Simulation summary

Calculations on the (001) facet of NiRe2O8 (nickel(II) perrhenate) in C2/m, monoclinic (top layer O, then Re) with r²SCAN+U+rVV10 yield an energy per unit area to cleave the crystal of 29.3 meV Å⁻² and a direction-averaged surface stress (tensile positive) of 0.2 N/m.
Calculations on the (100) facet of C8H24Cl4N2Pb in Cmc21, orthorhombic (top layer H, then 2 H, C and C) with r²SCAN+rVV10 yield an energy per unit area to cleave the crystal of 10.6 meV Å⁻² and a direction-averaged surface stress (tensile positive) of 0.0 N/m.